DFT-PBE predicts that LaPd2Zn in Cmcm has a density of 8.67 g/cm³, an energy above competing phases of 42 meV/atom, a cohesive energy of 3.91 eV/atom and a states at Fermi level of 0.43 per eV per atom.
r2SCAN+rVV10 predicts that Th2Os2I in #194 has a density of 11.59 g/cm³, an energy above competing phases of 135 meV/atom, a cohesive energy of 6.78 eV/atom and a states at Fermi level of 0.88 per eV per atom.
DFT-PBE gives Ta5C3S4 in P3m1 a density of 8.82 g/cm³, an energy above competing phases of 35 meV/atom, a cohesive energy of 7.23 eV/atom and a states at Fermi level of 0.46 per eV per atom.
DFT-r2SCAN predicts that K2NaYF6 in #14 has a density of 3.09 g/cm³ and a cohesive energy of 4.80 eV/atom.
Experiment gives ThB6 (Pm-3m) a density of 6.99 g/cm³ (cubic) and a cohesive energy of 6.26 eV per atom (cubic, atomization energy from thermochemical data at 298 K). DFT-r2SCAN gives ThB6 in Pm-3m a density of 7.11 g/cm³, an energy above competing phases of -31 meV/atom, a cohesive energy of 6.68 eV/atom and a states at Fermi level of 0.20 per eV per atom.
As measured, Zn2SiO4 (willemite, R-3) has a density of 4 g/cm³ (specific gravity of mineral). DFT-PBEsol predicts that spinel Zn2SiO4 has a density of 5.446 g/cm³, a mean distance to the nearest neighbour of 1.792 Å, a lattice constant a of 8.161 Å and a mean distance from the Zn site to its 6 nearest neighbours of 2.098 Å.
Measurements on BiTaO4 (phase not stated) find a density of 9.149 g/cm³ (from XRD lattice parameters). DFT-r2SCAN gives BiTaO4 in #36 a density of 9.04 g/cm³ and a cohesive energy of 6.01 eV/atom.
r2SCAN+rVV10 gives WNBr3 in Cmc21 a density of 4.91 g/cm³, an energy above competing phases of 31 meV/atom and a cohesive energy of 4.07 eV/atom.
DFT-PBEsol predicts that B4As3N in #215 has a density of 5.127 g/cm³, a mean distance to the nearest neighbour of 1.834 Å, a lattice constant a of 4.504 Å, a mean distance from N to its 4 nearest neighbours of 1.709 Å and a mean distance from As to its 4 nearest neighbours of 2.043 Å.
DFT-r2SCAN gives CuIrS3 in #36 a density of 7.24 g/cm³, an energy above competing phases of -40 meV/atom and a cohesive energy of 4.45 eV/atom.
DFT-PBE gives HfZrMo2N4 in #187 (superlattice, 1/1 stacking) a density of 9.656 g/cm³, a mean distance to the nearest neighbour of 2.209 Å, a lattice constant a of 2.964 Å, a lattice constant c of 11.70 Å, a mean distance from Hf to its 6 nearest neighbours of 2.316 Å and a mean distance from Zr to its 6 nearest neighbours of 2.357 Å.
DFT-r2SCAN gives Nb2CN in #166 a density of 7.94 g/cm³, an energy above competing phases of 61 meV/atom, a cohesive energy of 7.25 eV/atom and a states at Fermi level of 0.29 per eV per atom.